With PBE, we obtain for Ba2LaSbO6 [R-3] a unit cell volume (hexagonal axes) of 495.4 Å³, a number of atoms in the cell of 30 and a volume per atom of 16.51 Å³.